Calculated properties

* Ca2Ni5Ga4 (Fmmm): DFT-r2SCAN energy above hull 46 meV/atom, cohesive energy 3.96 eV/atom, states at Fermi level 0.43 per eV per atom, unenhanced Sommerfeld coefficient 11.1 mJ/(mol K²), density 6.16 g/cm³
* CrPt2Sn4 (R-3m): DFT-r2SCAN energy above hull 20 meV/atom, cohesive energy 4.34 eV/atom, states at Fermi level 0.34 per eV per atom, unenhanced Sommerfeld coefficient 5.60 mJ/(mol K²), density 10.05 g/cm³, formation energy with spin-orbit coupling -0.341 eV/atom